First-principles data

Within HSE06 + spin-orbit coupling, electron carriers in lithium niobium oxide Li5NbO5 (space group C2/c, No. 15) is found to have a thermopower S with 1e+18 carriers/cm³ at 900 K of -670 μV/K, a thermopower S with 1e+19 carriers/cm³ at 900 K of -473 μV/K, a thermopower S with 1e+20 carriers/cm³ at 900 K of -282 μV/K and a thermopower S with 1e+21 carriers/cm³ at 900 K of -134 μV/K. Electron carriers in AuBS2 (space group C2/c, No. 15) was studied in r²SCAN + spin-orbit coupling, where its thermopower S with 1e+18 carriers/cm³ at 900 K equals -762 μV/K, its thermopower S with 1e+19 carriers/cm³ at 900 K equals -564 μV/K, its thermopower S with 1e+20 carriers/cm³ at 900 K equals -366 μV/K and its thermopower S with 1e+21 carriers/cm³ at 900 K equals -169 μV/K. Within r²SCAN + spin-orbit coupling, holes in ZnInAlSe4 (space group I-4) is found to have a thermopower S with 1e+18 carriers/cm³ at 900 K of 736 μV/K, a thermopower S with 1e+19 carriers/cm³ at 900 K of 539 μV/K, a thermopower S with 1e+20 carriers/cm³ at 900 K of 345 μV/K and a thermopower S with 1e+21 carriers/cm³ at 900 K of 174 μV/K. Within r²SCAN + spin-orbit coupling, holes in olivine-type Ca2GeS4 is found to have a thermopower S with 1e+18 carriers/cm³ at 900 K of 774 μV/K, a thermopower S with 1e+19 carriers/cm³ at 900 K of 575 μV/K, a thermopower S with 1e+20 carriers/cm³ at 900 K of 377 μV/K and a thermopower S with 1e+21 carriers/cm³ at 900 K of 181 μV/K. Within r²SCAN + spin-orbit coupling, holes in Zn2(HPO3)2·5H2O (space group P-1, No. 2) (remark: The holes are so heavy that they may hop rather than move in bands, which the calculation assumes) is found to have a thermopower S with 1e+18 carriers/cm³ at 900 K of 798 μV/K, a thermopower S with 1e+19 carriers/cm³ at 900 K of 600 μV/K, a thermopower S with 1e+20 carriers/cm³ at 900 K of 401 μV/K and a thermopower S with 1e+21 carriers/cm³ at 900 K of 200 μV/K. Within r²SCAN + spin-orbit coupling, electron carriers in tin arsenide Sn3As4 (space group P-43m, No. 215) (remark: The undoped crystal's own electrons and holes change the coefficient by 10 μV/K or more up to 10¹⁸ per cm³ at 900 K, and the second set's often at heavier doping and lower temperature too. Those values hang on the gap, and on giving electrons and holes the same relaxation time. r2SCAN usually makes a gap too narrow. HSE06 gives these bands a gap of 1.09 eV) is found to have a thermopower S with 1e+18 carriers/cm³ at 900 K of -376 μV/K, a thermopower S with 1e+19 carriers/cm³ at 900 K of -409 μV/K, a thermopower S with 1e+20 carriers/cm³ at 900 K of -231 μV/K and a thermopower S with 1e+21 carriers/cm³ at 900 K of -100 μV/K. Within HSE06 + spin-orbit coupling, electrons in cubic K2SiF6 (space group Fm-3m) is found to have a thermopower S with 1e+18 carriers/cm³ at 900 K of -562 μV/K, a thermopower S with 1e+19 carriers/cm³ at 900 K of -364 μV/K and a thermopower S with 1e+20 carriers/cm³ at 900 K of -178 μV/K. Electron carriers in calcium tin vanadium oxide CaSnV2O8 (space group C2/m, No. 12) was studied in HSE06 + spin-orbit coupling, where its thermopower S with 1e+18 carriers/cm³ at 900 K equals -796 μV/K, its thermopower S with 1e+19 carriers/cm³ at 900 K equals -598 μV/K, its thermopower S with 1e+20 carriers/cm³ at 900 K equals -399 μV/K and its thermopower S with 1e+21 carriers/cm³ at 900 K equals -199 μV/K. Holes in NaInS2 (space group R-3m) was studied in HSE06 + spin-orbit coupling, where its thermopower S with 1e+18 carriers/cm³ at 900 K equals 822 μV/K, its thermopower S with 1e+19 carriers/cm³ at 900 K equals 624 μV/K, its thermopower S with 1e+20 carriers/cm³ at 900 K equals 426 μV/K and its thermopower S with 1e+21 carriers/cm³ at 900 K equals 232 μV/K. Within HSE06 + spin-orbit coupling, electron carriers in PtGa intermetallic (space group P213, No. 198) is found to have a thermopower S with 1e+18 carriers/cm³ at 900 K of 38 μV/K, a thermopower S with 1e+19 carriers/cm³ at 900 K of 38 μV/K, a thermopower S with 1e+20 carriers/cm³ at 900 K of 37 μV/K and a thermopower S with 1e+21 carriers/cm³ at 900 K of 22 μV/K. Within r²SCAN + spin-orbit coupling, holes in GeS (space group P4/nmm, No. 129) (remark: The undoped crystal's own electrons and holes change the coefficient by 10 μV/K or more up to 10¹⁸ per cm³ at 900 K, and the second set's often at heavier doping and lower temperature too. Those values hang on the gap, and on giving electrons and holes the same relaxation time. r2SCAN usually makes a gap too narrow. HSE06 gives these bands a gap of 1.13 eV) is found to have a thermopower S with 1e+18 carriers/cm³ at 900 K of 430 μV/K, a thermopower S with 1e+19 carriers/cm³ at 900 K of 442 μV/K, a thermopower S with 1e+20 carriers/cm³ at 900 K of 263 μV/K and a thermopower S with 1e+21 carriers/cm³ at 900 K of 114 μV/K. Electron carriers in tungsten germanide WGe2 (space group Pnma, No. 62) was studied in r²SCAN + spin-orbit coupling (remark: The undoped crystal's own electrons and holes change the coefficient by 10 μV/K or more up to 10²⁰ per cm³ at 300 K, up to 10²¹ at 600 K and up to 10²¹ at 900 K, and the second set's often at heavier doping and lower temperature too. Those values, of which some even have their sign reversed, hang on the overlap, and on giving electrons and holes the same relaxation time. HSE06 gives these bands no gap), where its thermopower S with 1e+19 carriers/cm³ at 900 K equals 4 μV/K, its thermopower S with 1e+20 carriers/cm³ at 900 K equals 0 μV/K and its thermopower S with 1e+21 carriers/cm³ at 900 K equals -41 μV/K.